Simulation summary

AuBaF₆K [C2, #5] by PBEsol (remark: doubtful: it relaxed to a cell whose proportions differ from the given one's by over 8%; without LO-TO splitting) => highest Γ-point phonon frequency 616 cm^-1
SeZr [P4/nmm, #129] by r2SCAN (remark: without LO-TO splitting) => highest Γ-point phonon frequency 213 cm^-1
CH₃Cl [Cmc2₁, #36], P = 6 GPa by r2SCAN+D3(BJ) (remark: without LO-TO splitting) => highest Γ-point phonon frequency 3232 cm^-1
InMg₂N₄Nb [Pmn2₁, #31] by r2SCAN (remark: without LO-TO splitting) => highest Γ-point phonon frequency 803 cm^-1
AlInSc₄ [P-6m2, #187], strained +1.5% in shear between [0001] and [1-100] by PET-MAD-S 1.6 (machine-learned potential) (remark: without LO-TO splitting) => highest Γ-point phonon frequency 282 cm^-1
AsHgP [P3m1, #156] by r2SCAN+rVV10 (remark: without LO-TO splitting) => highest Γ-point phonon frequency 429 cm^-1
spinel MnCr2S4 [Fd-3m] by r2SCAN (remark: without LO-TO splitting) => highest Γ-point phonon frequency 376 cm^-1
scandium aluminate (ScAlO₃) [R32, #155] by PBEsol (remark: without LO-TO splitting) => highest Γ-point phonon frequency 673 cm^-1
Au₅MnY₃ [R-3, #148] by r2SCAN (remark: without LO-TO splitting) => highest Γ-point phonon frequency 193 cm^-1
BiCsZn [P4/nmm, #129] by PET-MAD-S 1.6 (machine-learned potential) (remark: without LO-TO splitting) => highest Γ-point phonon frequency 150 cm^-1
C₅H₅NO₃S [P2₁/c, #14] by r2SCAN+D3(BJ) (remark: without LO-TO splitting) => highest Γ-point phonon frequency 3252 cm^-1
CaNi2O4 [C2/c] by r2SCAN+U (remark: without LO-TO splitting) => highest Γ-point phonon frequency 672 cm^-1